Simulation summary

Crystal	Symmetry	Method	Result
IrTiScO6	P-31c, trigonal	r²SCAN	2p-projected electron count per O site in the occupied bands 4.9; occupied O 2p band center relative to the valence band maximum -3.97 eV
VLi4I6F	Cm, monoclinic	r²SCAN+U+rVV10	3d-projected electron count per V site in the occupied bands 3.5; occupied V 3d band center relative to the valence band maximum -1.62 eV; 5p-projected electron count per I site in the occupied bands 5.5; occupied I 5p band center relative to the valence band maximum -1.56 eV; 2p-projected electron count per F site in the occupied bands 5.9; occupied F 2p band center relative to the valence band maximum -5.05 eV